First-principles data

With r²SCAN+rVV10, we obtain for Hf<sub>3</sub>RuRh<sub>2</sub> [#123] a calculated VBM–CBM gap of 0.00 eV.

With HSE06 hybrid DFT, we obtain for a Hf<sub>Si</sub>-Li<sub>i</sub> pair in α-quartz silica a total spin moment for q = +1 of 0 μB.

With r2SCAN meta-GGA, we obtain for HfRhIr2 [P4/mmm] a color coordinate L* of 77, an a* of 3, a CIELAB b* of 6 and a C* value in CIELAB color space of 6.

Calculations on Ba3Nb2VO9 [P-3m1] (at 600 K) with r²SCAN+U yield an upper cut-off frequency enclosing 50% of the integrated spectral thermal conductivity κ(ω) of 62 cm-1 and an upper cut-off frequency enclosing 90% of the integrated spectral thermal conductivity κ(ω) of 277 cm-1.

Calculations on the point defect Vac<sub>Co</sub><sup>0</sup> in D019 WCo<sub>3</sub> [#194] (Co-rich regime) with r2SCAN meta-GGA yield an unrelaxed E<sub>form</sub> of 2.15 eV and a Δμ<sub>tot</sub> of 0.9 μB.

Calculations on the (2-1-14) facet of MnInGaF<sub>6</sub> [#149] (terminated by 2 F (out of MnInGaF<sub>4</sub>), with F, MnInGaF<sub>2</sub> (out of MnInGaF<sub>4</sub>) and F beneath, from the bulk band edges) with r²SCAN+U yield a valence band maximum below the vacuum level of 6.44 eV.

With r2SCAN meta-GGA, we obtain for sulfur dissolved at low concentration in Co<sub>23</sub>B<sub>6</sub> [#225] (remark: it replaces B; with a chemical potential of -0.57 eV for the replaced atom) an enthalpy of dissolution of the solute from its elemental form of -0.06 eV.

Calculations on a zinc-blende AlSb(110)/cubic ScPdSb(110) junction with r²SCAN+rVV10 yield a work of interfacial separation of 1.87 J/m², a shortest interatomic distance across the interface of 2.68 Å and an interfacial dipole energy of 0.0658 eV.